Compound & Symmetry & Functional & Result \\
\hline
hexagonal molybdenum phosphide & - & r2SCAN & unit-cell volume (Z = 1) 28.94 Å³ \\
Chinese blue (BaCuSi$_4$O$_{10}$) & - & r2SCAN+U & conventional cell volume (Z = 4) 905.6 Å³ \\
Mo$_5$RuCuAl & Pmm2 & r2SCAN & volume of the conventional unit cell 116.8 Å³; number of atoms in the cell 8 \\
YCu$_3$P$_2$ & P-3m1 & r2SCAN & cell volume V (6 atoms) 89.31 Å³; volume per atom 14.88 Å³ \\
BaCuRuAs$_2$ & I-4m2 & PBE & unit cell volume 217.4 Å³; number of formula units Z 2 \\
AuAgIn$_8$ & C222 & PBE & unit-cell volume 518.0 Å³; number of formula units Z 2 \\
ZrSe2 & C2/m & PBEsol & unit cell volume (Z = 6) 446.4 Å³ \\
IrCo$_2$ & Fd-3m & PBEsol & unit cell volume 282.1 Å³; number of formula units Z 8 \\
AlZrSe & P4/nmm & PBEsol & unit cell volume (Z = 2) 120.5 Å³; volume per atom 20.08 Å³ \\
CuAuSn & I4mm & optB88-vdW & cell volume V 114.8 Å³; number of atoms in the cell 6 \\
Y$_5$P$_4$Sb & R-3m & r2SCAN & unit cell volume (hexagonal axes) 724.1 Å³; number of formula units Z 3 \\
Sc3AlO & Pm-3m & r2SCAN & conventional cell volume (Z = 1) 83.50 Å³; volume per atom 16.70 Å³ \\
ScInO$_2$ClBr & Pmm2 & MACE-MPA-0+D3(BJ) (machine-learned potential) & unit cell volume 120.3 Å³; number of formula units Z 1 \\
VWO$_5$ & I4mm & PBE & unit cell volume (Z = 2) 236.7 Å³ \\
Ag3NbO4 & I-42m & MS1 & unit cell volume 266.1 Å³; number of formula units Z 2 \\
ErHfN$_2$ & Fd-3m & r2SCAN & cell volume 804.5 Å³; number of atoms in the cell 64 \\
Fe$_2$Ni$_2$N & Cmmm & PBEsol & volume of the unit cell (Z = 2) 99.85 Å³ \\
InGaSb2 & P3m1 & PBE & unit cell volume 132.7 Å³; number of formula units Z 1 \\
NaCl-type aluminum arsenide & - & rev-vdW-DF2 & unit cell volume (Z = 4) 148.6 Å³; volume per atom 18.58 Å³ \\
Hf$_5$In$_2$N$_3$ & R-3m & PBEsol & volume of the conventional unit cell (hexagonal axes) 459.1 Å³; number of atoms in the cell 30 \\
Cu$_2$ZnGeSeSTe$_2$ & Cm & PBEsol & conventional cell volume (16 atoms) 368.4 Å³ \\
ditantalum silicide (Ta$_2$Si) & P4/nmm & PBEsol & volume of the unit cell (6 atoms) 97.33 Å³ \\
Fe3Co3Zn2 & Amm2 & r2SCAN & volume of the unit cell 188.5 Å³; number of atoms in the cell 16 \\
Cs$_2$HfO$_3$ & Cmcm & r2SCAN & cell volume (24 atoms) 516.7 Å³ \\